First-principles data

r²SCAN+rVV10 predicts that SnCaTe₂ (Cmcm) has an E_form of -1.04 eV per atom.

optB88-vdW predicts that Nb6CN5 (Amm2) (remark: doubtful: it includes the strain energy of another functional's geometry) has an E_form of -1.21 eV per atom.

optB88-vdW gives Ta₂PtTe₃Se₃ (Cm) (remark: doubtful: it includes the strain energy of another functional's geometry) an E_form of -0.50 eV per atom.

r²SCAN+rVV10 gives GaAl₃Sb₄ (P4̄3m) an E_form of -0.23 eV per atom.

DFT-r2SCAN predicts that ZnSc₄C₂Sb (P6̄m2) has an E_form of -0.65 eV per atom.

DFT-r2SCAN gives SnIn₃Pd₄Ba₂ (P4̄m2) an E_form of -0.69 eV per atom.

When SnO (tetragonal, P4/nmm) is measured, the formation enthalpy is -286 kJ/mol. r²SCAN+rVV10 gives SnO (I4/m) an E_form of -1.30 eV per atom.

DFT-r2SCAN gives Ca₈P₅Se (I4̄) an E_form of -1.45 eV per atom.

DFT-r2SCAN gives HfAg₂O₃ (R3̄c) an E_form of -1.95 eV per atom.

DFT-r2SCAN gives IrMn₃Hf₂ (R3̄m) an E_form of -0.49 eV per atom.

DFT-r2SCAN gives PdCs₂ClF₃ (Amm2) an E_form of -2.20 eV per atom.

r²SCAN+rVV10 gives CeSe₄Br₆ (P1̄) an E_form of -0.83 eV per atom.

DFT-r2SCAN gives MnMgO₄ (Cmcm) an E_form of -1.90 eV per atom.

r²SCAN+U predicts that Cs2MnV2O6Cl2 (Cmm2) has an E_form of -2.30 eV per atom.

DFT-r2SCAN gives Ga₂Ni₄La₂Ba (C2/m) an E_form of -0.39 eV per atom.

DFT-r2SCAN gives Sc5Ni2In4 (Pbam) an E_form of -0.59 eV per atom.

DFT-r2SCAN gives FeErSi (P4/nmm) an E_form of -0.57 eV per atom.

DFT-r2SCAN gives AlNaSbH (P6₃mc) an E_form of -0.38 eV per atom.

PET-MAD-S 1.6 (machine-learned potential) predicts that Ta₃NbC₂ (C2/m) has an E_form of -0.70 eV per atom.

DFT-r2SCAN predicts that TaInF₃ (P3̄) has an E_form of -2.41 eV per atom.

r²SCAN+rVV10 predicts that C₁₂H₂₀CuN₁₀O₆ (P1̄) has an E_form of -0.19 eV per atom.

DFT-PBEsol predicts that CaYIr3Rh (R3m) has an E_form of -0.61 eV per atom.

In the lab, AlAsO4 (P3121) shows a formation enthalpy of -1431.1 kJ/mol (298.15 K). HSEsol predicts that aluminum orthoarsenate (AlAsO₄) (Cmmm) has an E_form of -2.16 eV per atom.

DFT-HSE06 gives Ca5ZnO6 (C2/m) an E_form of -2.70 eV per atom.